DFT results

orthorhombic LaTaO4 by r²SCAN -> unit-cell volume (24 atoms) 329.1 Å³
CaAs2P (P-1) by r²SCAN+rVV10 -> unit-cell volume 176.0 Å³, number of atoms in the cell 8, volume per atom 22.00 Å³
TlCuO2 (P63/mmc) by r²SCAN -> unit-cell volume (8 atoms) 122.7 Å³
monoclinic CoSbTe (P21/c, #14) by r²SCAN -> unit-cell volume (Z = 4) 250.4 Å³